[GGA-PBEsol] ThSbTe2 in Cmcm: magnetic moment = 0.00 μB/formula unit
[AM05] LaNi12B6 in Cmc21: total spin moment per formula unit = 0.00 μB
[WC] FeCoPt in Imm2: magnetic moment = 4.77 μB per formula unit
[r²SCAN] Hf2NiAl3 in R-3m: total spin moment = 0.00 μB per formula unit
[r²SCAN] CaAlGeH in P63mc: net magnetisation per formula unit = 0.00 Bohr magnetons
[revTPSS] α-ferrous sulfate in Cmcm (remark: other calculations of this phase find no net moment): magnetic moment = 4.00 μB/formula unit
[PBE+U] MgEuGa in Pnma (remark: other calculations of this phase find no net moment): net moment per formula unit = 7.4 μB
[r2SCAN+rVV10] Na2Zr3H4O5 in R3m: magnetic moment = 0.00 μB/formula unit
[LDA (VWN)] SmTi2AlN in P4/mmm (remark: another spin order may be lower): net moment = 6.01 μB/formula unit
[r2SCAN+U] Tl2NiMnO6 in R3: net moment = 5.0 μB/formula unit
[r²SCAN] rubidium tetrachlorozincate in Pnma: net magnetic moment = 0.00 μB/formula unit
[r2SCAN+rVV10] BiPuCl6 in R-3: magnetic moment per formula unit = 5.00 μB
[DFT-LDA] Co4Pt5 in I4/mmm: total spin moment per formula unit = 8.55 μB
[r2SCAN+rVV10] Pd21Ge8 in I41/a: net magnetic moment = 0.00 μB/formula unit
[GGA-PBEsol] CsCl-type iron monosilicide: total magnetic moment = 0.00 μB per formula unit
[r²SCAN] MnPd2Ga in Fm-3m (remark: another spin order may be lower): total spin moment = 4.34 μB/formula unit
[r²SCAN] LaNiAl6 in P4/mmm: net moment per formula unit = 0.00 μB
[GGA-PBEsol] RhCu in Pm-3m (remark: another spin order may be lower): net magnetic moment = 0.87 μB per formula unit
[DFT-LDA] Mn2FePb3 in Cmmm: net magnetisation per formula unit = 6.03 Bohr magnetons
[r²SCAN] SiC in Pnnm: magnetic moment per formula unit = 0.00 μB
[HSE] In2AsP in P-4m2: magnetic moment = 0.00 μB/formula unit
[r2SCAN+U+rVV10] Li2CaMnCl8 in P-1: magnetic moment per formula unit = 3.0 μB
[r²SCAN] Cs2(ClO4)Br in I-42m: total spin moment per formula unit = 0.00 μB
[r²SCAN] MgZnGe in P4/nmm: magnetic moment = 0.00 μB per formula unit
[GGA-PBEsol] Li2MnGeSe4 in I-42m (remark: another spin order may be lower): total magnetic moment = 5.00 μB per formula unit
[r²SCAN] W4MnB5 in Cmcm (remark: the magnetic order is undecided): total spin moment = 0.00 μB/formula unit
[r²SCAN] InSnF3 in C2/m: magnetic moment = 0.00 μB per formula unit
[HSE] La2Be2O5 in C2/c: net magnetic moment = 0.00 μB per formula unit
[r²SCAN] Ta2Cr2C3 in R-3m: total magnetic moment = 0.00 μB per formula unit
[r²SCAN] Cs2Hg2I5Br in C2: total magnetic moment = 0.00 μB/formula unit
[PBE+U] Sr4Y2Fe2O9 in Fmmm: net moment = 0.00 μB/formula unit
[r2SCAN+rVV10] CsHg2I5 in I4/mcm: magnetic moment = 0.00 μB per formula unit